Calculated properties

SrAs (P-62m), on the lattice of SrP
functional: PBEsol
remark: doubtful
electronic DOS in a window of about ±0.4 eV centered on the Fermi energy: 0.086 states/eV per atom

InAlN2 (P3m1), +3% biaxial strain in the (0001) plane
functional: PBEsol
calculated minimum direct band gap: 0.752 eV
experiment: Al0.5In0.5N (alloy, wurtzite, P63mc): optical gap = 2.56 eV (film, sputtered on sapphire, degenerate n-type 10^20-10^21 cm-3, Burstein-Moss shifted)

Ta2YH6 (I4/mmm)
functional: PBEsol
min. optical phonon freq. (Γ point): 118 cm^-1
ω_max(Γ) without LO-TO splitting: 1430 cm^-1
frequency of H vibrating in phase with its periodic images: 1216 cm^-1

thallium(I) hydroxide (TlOH) (Pnma)
functional: vdW-DF-cx
ρ: 8.25 g/cm3
experiment: TlOH (phase not stated): density = 7.44 g/cm³ (298 K)